Q: What does MACE-MPA-0 (machine-learned potential) give for monoclinic Mg<sub>3</sub>Gd<sub>2</sub>Co<sub>2</sub> (space group No. 12)?
A: The volume of the conventional unit cell is 296.4 Å³ and the number of atoms in the cell is 14.